{"formula": "Cr3Li4MnO16P4", "sg": "Pm", "xc": "hybrid DFT (HSE06)", "calculated band gap [eV]": 3.5}
{"formula": "MoNb4Ti4", "sg": "I4/mmm", "xc": "DFT (r2SCAN)", "mean Bader charge (Ti) [e]": 0.84, "mean Bader charge (Nb) [e]": -0.44, "mean Bader charge (Mo) [e]": -1.60}
{"formula": "C13H16S5", "sg": "P21", "xc": "r²SCAN+rVV10", "mean electron mass [electron masses]": 4.20}
{"formula": "In3Pd4Ti", "sg": "I4/mmm", "xc": "DFT (r2SCAN)", "shear modulus [GPa]": 41, "Young's modulus [GPa]": 112}
{"formula": "BiMgIrO6", "sg": "P-31c", "xc": "DFT (r2SCAN)", "electron density of states mass [m_e]": 5.5, "effective density of conduction states at 300 K [per cm³]": 3.3e+20, "distance to the next conduction band of its spin [eV]": 0.10, "hole mass [m_e]": 5.2, "hole density of states mass [m_e]": 9.2, "effective density of valence states at 300 K [per cm³]": 7e+20}
{"formula": "CaPd2PtB", "sg": "P4mm", "xc": "DFT (r2SCAN)", "reflectance (450 nm) [%]": 56, "reflectance (550 nm) [%]": 55, "reflectance (633 nm) [%]": 52, "reflectance (650 nm) [%]": 52}
{"formula": "Al2Cu2SSe3", "sg": "C2", "case": "substitutional Mg on the Cu site (MgCu)", "xc": "r²SCAN with HSE06 band edges", "transition level above valence band (+1/-1) [eV]": 2.32, "transition level below conduction band (+1/-1) [eV]": 0.14}
{"formula": "AlCoRuTi", "sg": "Pmmm", "xc": "BEEF-vdW", "calculated band gap [eV]": 0.0}
{"formula": "ScZr2Ag3Al3", "sg": "Amm2", "xc": "r²SCAN+SOC", "density of states within about 0.2 eV of the Fermi level [states/eV per atom]": 0.487}
{"formula": "Li5ReO6", "sg": "C2/m", "case": "W on Re's site", "xc": "r²SCAN with HSE06 band edges", "unpaired electrons (charge +3)": 0.00, "unpaired electrons (charge +2)": 1, "unpaired electrons (charge +1)": 0.00, "unpaired electrons (charge 0)": 1, "unpaired electrons (charge -1)": 0.00}
{"formula": "N4W3Zr", "sg": "Pm-3m", "xc": "PBEsol+DMFT at 600 K, paramagnetic", "mass enhancement by DMFT": 1.17, "electronic heat capacity coefficient γ by DMFT, per formula unit [mJ/(mol K²)]": 11.5, "instantaneous local moment by DMFT [μB]": 1.642, "lasting local moment by DMFT [μB]": 0.17, "paramagnet's gap by DMFT [eV]": 0.0}
{"formula": "Ge4Li4Nd3", "sg": "Immm", "xc": "DFT (r2SCAN)", "bulk modulus [GPa]": 61}
{"formula": "LaNiPtY", "sg": "Amm2", "xc": "DFT (r2SCAN)", "volume [Å³ per atom]": 23}
{"formula": "MgMnTe2", "sg": "P3m1", "xc": "r²SCAN+rVV10", "bulk modulus [GPa]": 22}
{"formula": "CaPt2Si2", "sg": "P4/nmm", "xc": "DFT (r2SCAN)", "remark": "elastically unstable", "elastic constant (C11) [GPa]": 202, "elastic constant (C12) [GPa]": 75.5, "elastic constant (C13) [GPa]": 124, "elastic constant (C33) [GPa]": 217, "elastic constant (C44) [GPa]": 59.1, "elastic constant (C66) [GPa]": -1.2}
{"formula": "Ca2NiRh4Sb3", "sg": "P-4m2", "xc": "DFT (r2SCAN)", "mean Bader basin volume (Ca) [Å³]": 13.9, "mean Bader basin volume (Ni) [Å³]": 14.9, "mean Bader basin volume (Rh) [Å³]": 21.7, "mean Bader basin volume (Sb) [Å³]": 23.0}